| Compound | Symmetry | Method | Result |
|---|---|---|---|
| Au3SrBa7 | Cm | r²SCAN+rVV10 | normalized volume derivative of the magnetic moment, (V/M)(dM/dV) -1.48 |
| Ir4NiCo4 | I4/mmm | r2SCAN meta-GGA | normalized volume derivative of the magnetic moment, (V/M)(dM/dV) 1.05; hydrostatic bulk modulus 273 GPa |
| CaMgIr4 | F-43m | r2SCAN meta-GGA | normalized volume derivative of the magnetic moment, (V/M)(dM/dV) 2.18; hydrostatic bulk modulus 194 GPa |
| Mn5Co8Ga3 | R-3m | r2SCAN meta-GGA | normalized volume derivative of the magnetic moment, (V/M)(dM/dV) 0.78; hydrostatic bulk modulus 173 GPa |